Calculated properties

crystal  symmetry  functional  result
NiRh$_{4}$Ir$_{2}$Pt$_{2}$  C2/m  r2SCAN  3d-projected electron count per Ni site in the occupied bands 8.7; occupied Ni 3d band centre relative to E$_{F}$ -2.19 eV; 4d-projected electron count per Rh site in the occupied bands 8.2; occupied Rh 4d band centre relative to E$_{F}$ -3.04 eV; 5d-projected electron count per Ir site in the occupied bands 7.8; occupied Ir 5d band centre relative to E$_{F}$ -3.81 eV
YbPuRu$_{2}$  R$\bar{3}$m  r2SCAN  5d-projected electron count per Yb site in the occupied bands 1.7; occupied Yb 5d band centre relative to E$_{F}$ -2.35 eV; 4f-projected electron count per Yb site in the occupied bands 13.5; occupied Yb 4f band centre relative to E$_{F}$ -0.82 eV; 6d-projected electron count per Pu site in the occupied bands 2.6; occupied Pu 6d band centre relative to E$_{F}$ -2.80 eV